r2SCAN meta-GGA run on Cs3BiF6 (#223) finished: formation enthalpy = -2.8 eV/atom
r2SCANh run on BaCu2O2 (#141) finished: formation enthalpy = -1.5 eV/atom